{"formula": "NiPdAlF6", "sg": "C2/c", "xc": "r²SCAN+U shifted to the HSE06 gap", "zero-frequency electronic refractive index": 1.50, "high-frequency dielectric constant": 2.24, "real part of the complex refractive index at 589 nm": 1.51, "static electronic birefringence": 0.021, "birefringence at a wavelength of 589 nm": 0.023, "Abbe number Vd": 53}
{"formula": "Bi2O3", "sg": "Pbcn", "observed": "Bi2O3 (P21/c): refractive index 2.45 (at 589 nm)", "xc": "r²SCAN+rVV10 shifted to the HSE06 gap", "zero-frequency electronic refractive index": 2.35, "high-frequency dielectric constant": 5.52, "real part of the complex refractive index at 589 nm": 2.46, "static electronic birefringence": 0.146, "birefringence at a wavelength of 589 nm": 0.169, "Abbe number Vd": 17}
{"formula": "La3Cu3Bi4", "sg": "I-43d", "xc": "r²SCAN+rVV10 shifted to the HSE06 gap", "zero-frequency electronic refractive index": 4.88, "high-frequency dielectric constant": 23.8, "real part of the complex refractive index at 589 nm": 4.61, "energy at which direct absorption first reaches 1 per micrometre [eV]": 0.77, "calculated energy difference ΔE (absorption onset minus band gap) [eV]": 0.23, "energy at which direct absorption first reaches 10 per micrometre [eV]": 1.21}
{"formula": "SrMnTaO5", "sg": "C2/c", "xc": "r²SCAN+U shifted to the HSE06 gap", "zero-frequency electronic refractive index": 2.07, "high-frequency dielectric constant": 4.27, "real part of the complex refractive index at 589 nm": 2.15, "static electronic birefringence": 0.117, "birefringence at a wavelength of 589 nm": 0.148, "Abbe number Vd": 14}
{"formula": "AgNi2TeO6", "sg": "P1", "xc": "r²SCAN+U shifted to the HSE06 gap", "zero-frequency electronic refractive index": 2.53, "high-frequency dielectric constant": 6.43, "real part of the complex refractive index at 589 nm": 3.00, "static electronic birefringence": 0.532, "birefringence at a wavelength of 589 nm": 1.757, "energy at which direct absorption first reaches 1 per micrometre [eV]": 1.45}
{"formula": "C10H11Br2CuNO5S", "sg": "P-1", "xc": "r²SCAN+rVV10 shifted to the HSE06 gap", "zero-frequency electronic refractive index": 1.79, "high-frequency dielectric constant": 3.19, "real part of the complex refractive index at 589 nm": 1.83, "static electronic birefringence": 0.358, "birefringence at a wavelength of 589 nm": 0.404, "Abbe number Vd": 23}
{"formula": "SrCuCrS3", "sg": "P21/m", "xc": "r²SCAN shifted to the HSE06 gap", "zero-frequency electronic refractive index": 2.70, "high-frequency dielectric constant": 7.29, "real part of the complex refractive index at 589 nm": 3.09, "static electronic birefringence": 0.236, "birefringence at a wavelength of 589 nm": 0.449, "energy at which direct absorption first reaches 1 per micrometre [eV]": 1.64}
{"formula": "C12H11CdCl2N5O3", "sg": "P-1", "xc": "r²SCAN+rVV10 shifted to the HSE06 gap", "zero-frequency electronic refractive index": 1.87, "high-frequency dielectric constant": 3.51, "real part of the complex refractive index at 589 nm": 1.97, "static electronic birefringence": 0.549, "birefringence at a wavelength of 589 nm": 0.703, "Abbe number Vd": 10}
{"formula": "Tl3CeSb2Se6", "sg": "C2/m", "xc": "r²SCAN+rVV10 shifted to the HSE06 gap", "zero-frequency electronic refractive index": 3.36, "high-frequency dielectric constant": 11.3, "real part of the complex refractive index at 589 nm": 4.00, "static electronic birefringence": 0.058, "birefringence at a wavelength of 589 nm": 0.197, "energy at which direct absorption first reaches 1 per micrometre [eV]": 2.23}
{"formula": "BaFe2Nb2(PO4)6", "sg": "R3", "xc": "r²SCAN+U shifted to the HSE06 gap", "zero-frequency electronic refractive index": 1.79, "high-frequency dielectric constant": 3.22, "real part of the complex refractive index at 589 nm": 1.84, "static electronic birefringence": 0.026, "birefringence at a wavelength of 589 nm": 0.027, "Abbe number Vd": 23}
{"formula": "monoclinic GaAlO3", "sg": "C2/m", "xc": "r²SCAN shifted to the HSE06 gap", "zero-frequency electronic refractive index": 1.77, "high-frequency dielectric constant": 3.13, "real part of the complex refractive index at 589 nm": 1.79, "static electronic birefringence": 0.024, "birefringence at a wavelength of 589 nm": 0.027, "Abbe number Vd": 58}
{"formula": "Na2PaTaN4", "sg": "P2/m", "xc": "r²SCAN shifted to the HSE06 gap", "zero-frequency electronic refractive index": 2.62, "high-frequency dielectric constant": 6.86, "real part of the complex refractive index at 589 nm": 2.84, "static electronic birefringence": 0.596, "birefringence at a wavelength of 589 nm": 0.744, "energy at which direct absorption first reaches 1 per micrometre [eV]": 2.75}
{"formula": "C19H14N2O3", "sg": "P-1", "xc": "r²SCAN+rVV10 shifted to the HSE06 gap", "zero-frequency electronic refractive index": 1.85, "high-frequency dielectric constant": 3.42, "real part of the complex refractive index at 589 nm": 1.92, "static electronic birefringence": 0.375, "birefringence at a wavelength of 589 nm": 0.429, "Abbe number Vd": 15}
{"formula": "Rb2SrI2Cl2", "sg": "I4/mmm", "xc": "r²SCAN shifted to the HSE06 gap+SOC", "zero-frequency electronic refractive index": 1.70, "high-frequency dielectric constant": 2.88, "real part of the complex refractive index at 589 nm": 1.73, "static electronic birefringence": 0.032, "birefringence at a wavelength of 589 nm": 0.037, "Abbe number Vd": 29}
{"formula": "Sm3Ti3O8Se2", "sg": "P21/m", "xc": "r²SCAN+U shifted to the HSE06 gap", "zero-frequency electronic refractive index": 2.34, "high-frequency dielectric constant": 5.47, "real part of the complex refractive index at 589 nm": 2.50, "static electronic birefringence": 0.219, "birefringence at a wavelength of 589 nm": 0.320, "energy at which direct absorption first reaches 1 per micrometre [eV]": 2.19}
{"formula": "C15H14BrN3O2S", "sg": "P-1", "xc": "r²SCAN+rVV10 shifted to the HSE06 gap", "zero-frequency electronic refractive index": 1.90, "high-frequency dielectric constant": 3.61, "real part of the complex refractive index at 589 nm": 2.02, "static electronic birefringence": 0.476, "birefringence at a wavelength of 589 nm": 0.654, "Abbe number Vd": 7.9}